* rhombohedral CaPb2As2 [R-3m]: r2SCAN+rVV10 average net Bader charge per Ca atom 1.43 e, average net Bader charge per Pb atom 0.49 e, average net Bader charge per As atom -1.20 e
* tetragonal ordered YAs0.5P0.5 [P4/mmm]: r2SCAN average net Bader charge per Y atom 1.85 e, average net Bader charge per As atom -1.82 e, average net Bader charge per P atom -1.88 e